ZnNaKSe₂ (C2/c), (001) surface plane, 8.1 Å slab by PET-OMat-S (machine-learned potential) -> surface energy 0.2 J/m2
La₂GeS₅ (Pbam) by DFT (r2SCAN) -> permittivity at 633 nm (ε1) 8.3, permittivity at 633 nm (ε2) 4.8
Ga₂TeSe₂ (I4₁md), Ga vacancy, optimal growth conditions for forming the defect by r2SCAN+rVV10 with HSE06 band edges -> formation energy with Fermi level in mid gap 1.39 eV
C₃H₈N₂O₆Zn (P2₁2₁2₁) by hybrid DFT (HSE06) -> calculated band gap 6.3 eV
Al₄CdAs₄Se (R3m), hole transport by r2SCAN+SOC -> highest power factor over relaxation time (with a coefficient of at least 100 microvolt per K, 300 K) 4.2 ×10¹⁰ W/(m K² s)
BaZn₂As₂O₈ (R3̄) by hybrid DFT (HSE06) -> calculated band gap 4.8 eV
AcCsSSe (R3m) by DFT-PBEsol -> elastic constant C33 54.60 GPa, elastic constant C44 11.09 GPa, Poisson's ratio (Hill average) 0.295, longitudinal speed of sound in a polycrystal 3.088 km/s, transverse speed of sound in a polycrystal 1.664 km/s, elastic Debye temperature 168.2 K
Ba(NH3)(BH4)2 (Pnma), electrons by HSE06+SOC -> highest power factor over relaxation time (300 K) 13 ×10¹⁰ W/(m K² s), highest power factor over relaxation time (600 K) 18 ×10¹⁰ W/(m K² s), highest power factor over relaxation time (900 K) 18 ×10¹⁰ W/(m K² s)